monoclinic Li3CrF6 (P21/c) by r²SCAN+rVV10 → volume of the conventional unit cell 188.6 Å³, number of formula units Z 2
Ba2MnFeO6 (P4/mmm) by PET-OMat-S (machine-learned potential) → volume of the conventional unit cell (10 atoms) 130.3 Å³
cubic Ti4Co3IrAs4 (P-43m) by DFT (PBEsol) → volume of the conventional unit cell (Z = 1) 178.6 Å³
hexagonal WNbS4 (P-6m2) by rev-vdW-DF2 → volume of the conventional unit cell (Z = 1) 111.4 Å³, volume per atom 18.57 Å³
monoclinic Ti2Nb2C3 (C2/m) by PET-OMAD-S (machine-learned potential) → volume of the conventional unit cell (Z = 2) 165.1 Å³
tetragonal W4BTe (I-4m2) by DFT (PBE) → volume of the conventional unit cell (12 atoms) 208.8 Å³
cubic MnPd2Au (Fm-3m) by r2SCAN meta-GGA → volume of the conventional unit cell (16 atoms) 254.9 Å³
CdHg2Zn2Se5 (R3m) by DFT (PBEsol) → volume of the conventional unit cell (hexagonal axes, 30 atoms) 780.4 Å³, volume per atom 26.01 Å³
orthorhombic lithium cobalt dioxide (LiCoO2) (Pmmn) by HSE06 hybrid DFT → volume of the conventional unit cell (8 atoms) 63.54 Å³
Ta4Mn (I4/m) by r²SCAN+rVV10 → volume of the conventional unit cell (Z = 2) 164.2 Å³
tetragonal MgBeSn2P4 (I-4) by r2SCAN meta-GGA → volume of the conventional unit cell (Z = 2) 357.1 Å³
monoclinic C3Si7 (Cm) by r2SCAN meta-GGA → volume of the conventional unit cell 271.7 Å³, number of formula units Z 2, volume per atom 13.58 Å³